1. calcium gallium sulfide (I4̄): vdW-DF3-opt2 calculated min. direct gap 2.78 eV; vs observed: CaGa2S4 (orthorhombic, Fddd): band gap = 4.2 eV
2. ZnSi4P4Br2 (P-3m1): r2SCAN+rVV10 modulus of rigidity 24 GPa, Young's modulus E 60 GPa
3. LuMn₄P₂ (P4₂/mnm): DFT (r2SCAN) D_calc 7.74 g/cc, crystal binding energy relative to isolated atoms 4.15 eV/atom, density of states at the Fermi energy 0.55 per eV per atom
4. Ga₂IrMg (Fm3̄m): DFT-PBE D_calc 9.59 g/cc, energy above the convex hull of competing phases 123 meV per atom, crystal binding energy relative to isolated atoms 3.79 eV/atom, density of states at the Fermi energy 0.34 per eV per atom
5. K2HfF6 (P-3): r2SCAN+rVV10 magnetic moment 0.00 μB/atom
6. Al₁₂Mo₂NbTa (Pmmm), substitutional Ni impurity at the Al site (site 2 of 6), Ni doping level: 4.17%: DFT-PBEsol length of lattice vector a 3.790 Å, lattice constant b 7.577 Å, c 8.393 Å, average bond length at the dopant site (12 nearest neighbors) 2.740 Å, per-atom volume change ΔV/V0 -1.142 %
7. Mg₉Mn₃N₈ (R3̄): DFT (r2SCAN) highest magnetic moment on any atom 3.69 μ_B, magnetisation μ0M 0.00 T, energy gain of the FM state over the most stable alternative spin configuration -344 meV per magnetic atom
8. vanadium(II) selenide (P4/nmm): r2SCAN+rVV10 highest magnetic moment on any atom 1.40 μ_B, magnetisation μ0M 0.00 T, unsigned degree of spin polarisation at EF 0.0 %, energy gain of the FM state over the most stable alternative spin configuration -93.5 meV per magnetic atom
9. Cs2HI3Cl2 (C2/m): DD-r2SCANH with spin-orbit coupling calculated VBM–CBM gap 3.55 eV
10. rubidium hexabromotitanate(IV) (Fm3̄m): r2SCAN+rVV10 D_calc 4.13 g/cc, energy above the convex hull of competing phases -68 meV per atom, crystal binding energy relative to isolated atoms 3.43 eV/atom
11. VS2, sheet: rSCAN ionisation energy 6.31 eV
12. GeO₆Ti₂ (C2): hybrid DFT (HSE06) mean atomic volume 13.6 Å³ per atom
13. Ru₂Si₂Y (I4/mmm): anisotropic Eliashberg theory in r2SCAN Tc (anisotropic Eliashberg, r2SCAN) 0.0 K
14. MgAgAs-type AuScSn: PET-OMAD-S (machine-learned potential) G_VRH 43.73 GPa, E_Hill 113.6 GPa, elastic tensor component C11 135.2 GPa, elastic tensor component C12 73.78 GPa, elastic tensor component C44 55.38 GPa, Poisson's ratio (Voigt–Reuss–Hill average) 0.299
15. Zn3FeO4 (I-42m): hybrid DFT (HSE06) calculated VBM–CBM gap 0.39 eV
16. Lu₃Ni₆Si₂ (Im3̄m): DFT (r2SCAN) D_calc 9.78 g/cc, energy above the convex hull of competing phases -17 meV per atom, crystal binding energy relative to isolated atoms 5.25 eV/atom, density of states at the Fermi energy 0.27 per eV per atom
17. CuFe₃Pd₂Sb₃ (Cmme), (001) surface plane: RPBE DFT (RPBE) adsorption energy for H* 0.60 eV, CO adsorption energy (RPBE) -0.50 eV, relative adsorption energy Ead(H) − Ead(CO) at the RPBE level 1.10 eV
18. AsBeLi (P4/nmm): DFT-PBEsol softest optical mode frequency at q = 0 (negative if unstable) 112.0 cm^-1, lattice thermal conductivity (κxx + κyy + κzz)/3 at 300 K 10.07 W/(m K), κL perpendicular to c at 300 K 12.59 W/(m K), isotopically pure lattice thermal conductivity κ_pure at 300 K, averaged over x, y and z 10.10 W/(m K)
19. Cs₂Li₃Mn₃O₈ (F222): r2SCAN+U mean atomic volume 20.2 Å³ per atom
20. LiZn4P3 (I-4m2): hybrid DFT (HSE06) calculated min. direct gap 0.99 eV
21. Mn₂Pt (I4/mmm): DFT (r2SCAN) D_calc 11.31 g/cc, crystal binding energy relative to isolated atoms 4.58 eV/atom, density of states at the Fermi energy 0.624 per eV per atom
22. Ac₂CoO₆Sc (Fm3̄m): r2SCAN+U compression modulus 190 GPa
23. ReSe₂Tl (R3): r2SCAN+rVV10 mean atomic volume 27.6 Å³ per atom
24. AlO₂Tl (R32): hybrid DFT (HSE06) calculated VBM–CBM gap 3.41 eV
25. ZnAl2Se4 (I-4): DFT-PBEsol elastic tensor component C33 65.08 GPa, elastic tensor component C44 36.30 GPa, Poisson's ratio (Voigt–Reuss–Hill average) 0.249, longitudinal sound speed in the polycrystalline material 4.190 km/s, S-wave velocity of the polycrystalline material 2.421 km/s, Debye temperature from elastic constants 279.1 K
26. KAsS2 (Cc): r2SCAN+rVV10 E_f -0.74 eV/atom
27. NaTlSn2 (C2221): DFT (r2SCAN) magnetic moment 0.00 μB/atom
28. As₂GeS₅ (P2₁): r2SCAN+D4 calculated VBM–CBM gap 2.60 eV
29. Ti₂Zn (R3m): r2SCAN+D4 magnetic moment 0.00 μB/atom
30. AlInNSb (P3m1): DFT-PBE E_f 0.03 eV/atom
31. CGe₂Si (P4̄m2), (001)-plane biaxial strain: +1.5%: DFT-PBE D(E) averaged from about 0.2 eV below to about 0.2 eV above EF 0.062 states/eV per atom, ΔE vs. the undeformed cell 4.373 meV per atom, mean in-plane stress σ∥ (positive = tensile) 2.771 GPa
32. TiIrAl2 (I4/mmm): DFT (LDA) calculated VBM–CBM gap 0.00 eV